Calculated properties

NiMgY4 (F-43m)
functional: r²SCAN
logarithmic volume derivative of the magnetic moment: 16.0
hydrostatic bulk modulus: 47.6 GPa